Computed values

crystal & space group & functional & result \\
\hline
SmNi2Sb2 & P4/nmm & r2SCAN & interband ε2 (3 eV) 11; interband ε2 (5 eV) 8.4 \\
orthorhombic Hf$_3$PN$_6$ & Cmc2$_1$ & r2SCAN & interband ε2 (3 eV) 1.4; interband ε2 (5 eV) 5.1 \\
tetragonal La$_2$Rh$_5$Sb$_2$ & P4/mmm & r2SCAN & interband ε2 (0.5 eV) 78; interband ε2 (0.75 eV) 57; interband ε2 (1 eV) 45; interband ε2 (1.25 eV) 32; interband ε2 (1.5 eV) 23; interband ε2 (2 eV) 17 \\
tetragonal MgTi$_5$Mn$_4$ & P4/mmm & r2SCAN & interband ε2 (0.5 eV) 69; interband ε2 (0.75 eV) 54; interband ε2 (1 eV) 37; interband ε2 (1.25 eV) 34; interband ε2 (1.5 eV) 26; interband ε2 (2 eV) 24 \\
trigonal Fe$_2$Zn & P$\bar{3}$m1 & r2SCAN & interband ε2 (0.5 eV) 25; interband ε2 (0.75 eV) 15; interband ε2 (1 eV) 14; interband ε2 (1.25 eV) 15; interband ε2 (1.5 eV) 17; interband ε2 (2 eV) 16 \\
monoclinic Zr$_3$CSe$_3$ & P2$_1$/m & r2SCAN & interband ε2 (0.5 eV) 8.7; interband ε2 (0.75 eV) 5.1; interband ε2 (1 eV) 9.6; interband ε2 (1.25 eV) 13; interband ε2 (1.5 eV) 15; interband ε2 (2 eV) 8.9 \\
orthorhombic Ca$_2$Ag$_5$Zn$_5$ & Pmmm & r2SCAN & interband ε2 (3 eV) 4.8; interband ε2 (5 eV) 5.0 \\
rhombohedral Hf$_2$Fe$_3$Co & R$\bar{3}$m & r2SCAN & interband ε2 (0.5 eV) 47; interband ε2 (0.75 eV) 37; interband ε2 (1 eV) 27; interband ε2 (1.25 eV) 31; interband ε2 (1.5 eV) 35; interband ε2 (2 eV) 30 \\
trigonal K$_3$MnRe$_2$O$_9$ & P$\bar{3}$m1 & r2SCAN+U & interband ε2 (0.5 eV) 2.0; interband ε2 (0.75 eV) 1.6; interband ε2 (1 eV) 3.7; interband ε2 (1.25 eV) 2.3; interband ε2 (1.5 eV) 1.0; interband ε2 (2 eV) 0.45 \\
hexagonal Sc$_3$Mg$_3$Pd$_2$Au & P$\bar{6}$2m & r2SCAN & interband ε2 (0.5 eV) 103; interband ε2 (0.75 eV) 59; interband ε2 (1 eV) 35; interband ε2 (1.25 eV) 23; interband ε2 (1.5 eV) 26; interband ε2 (2 eV) 13 \\
BaZn2GaP & I4mm & r2SCAN & interband ε2 (0.5 eV) 20; interband ε2 (0.75 eV) 17; interband ε2 (1 eV) 18; interband ε2 (1.25 eV) 19; interband ε2 (1.5 eV) 15; interband ε2 (2 eV) 18 \\
monoclinic MgHfAu$_6$ & C2/m & r2SCAN & interband ε2 (0.5 eV) 51; interband ε2 (0.75 eV) 47; interband ε2 (1 eV) 44; interband ε2 (1.25 eV) 39; interband ε2 (1.5 eV) 35; interband ε2 (2 eV) 20 \\